Ca4GeBr5 in C2/m, no. 12 | r²SCAN+rVV10 | current spin polarization 4 %
AmOI in P4/nmm, no. 129 | r²SCAN+rVV10 | current spin polarization 100 %
Mn2La2RaO7 in I4/mmm, no. 139 | r²SCAN+U | current spin polarization 100 %
Ce2TlSe6 in Immm, no. 71 | r²SCAN+rVV10 | current spin polarization 100 %
Pu2Rb2Br7 in Cmmm, no. 65 | r²SCAN+U | current spin polarization 100 %